[r²SCAN + spin-orbit coupling] ZnSr2As2 (Cmc21), n-type carriers (remark: The undoped crystal's own electrons and holes change the coefficient by 10 μV/K or more up to 10¹⁸ per cm³ at 900 K, and the second set's often at heavier doping and lower temperature too. Those values hang on the gap, and on giving electrons and holes the same relaxation time. r2SCAN usually makes a gap too narrow. HSE06 gives these bands a gap of 1.12 eV): maximum PF/τ at 300 K = 3.4 ×10¹⁰ W/(m K² s), maximum PF/τ at 600 K = 10 ×10¹⁰ W/(m K² s), maximum PF/τ at 900 K = 20 ×10¹⁰ W/(m K² s)
[HSE06 + spin-orbit coupling] LiTiO(PO4) (Pnma), holes: maximum PF/τ at 300 K = 13 ×10¹⁰ W/(m K² s), maximum PF/τ at 600 K = 21 ×10¹⁰ W/(m K² s), maximum PF/τ at 900 K = 24 ×10¹⁰ W/(m K² s)
[r²SCAN + spin-orbit coupling] marcasite iron ditelluride (Pnnm), holes (remark: The undoped crystal's own electrons and holes change the coefficient by 10 μV/K or more up to 10¹⁹ per cm³ at 600 K and up to 10²⁰ at 900 K, and the second set's often at heavier doping and lower temperature too. Those values hang on the gap, and on giving electrons and holes the same relaxation time. r2SCAN usually makes a gap too narrow): maximum PF/τ at 300 K = 5.1 ×10¹⁰ W/(m K² s), maximum PF/τ at 600 K = 13 ×10¹⁰ W/(m K² s), maximum PF/τ at 900 K = 22 ×10¹⁰ W/(m K² s)
[r²SCAN + spin-orbit coupling] copper(I) vanadate (I-42m), n-type carriers (remark: The undoped crystal's own electrons and holes change the coefficient by 10 μV/K or more up to 10¹⁹ per cm³ at 600 K and up to 10¹⁹ at 900 K, and the second set's often at heavier doping and lower temperature too. Those values hang on the gap, and on giving electrons and holes the same relaxation time. r2SCAN usually makes a gap too narrow. HSE06 gives these bands a gap of 1.79 eV): maximum PF/τ at 900 K with a Seebeck coefficient of at least 100 μV/K in magnitude = 15 ×10¹⁰ W/(m K² s)